Simulation summary

Task: estimate the r2SCAN+rVV10 result for GaAl3Sb4 in P-43m.
Answer: mean atomic volume Vat (T = 300 K) 29.19 Å^3/atom, density at 300 K 4.53 g cm⁻³, static-lattice bulk modulus 57 GPa, bulk modulus of elasticity at 0 K 56 GPa, bulk modulus of elasticity at 300 K 56 GPa and Cp(300 K) 184.0 J/(mol K)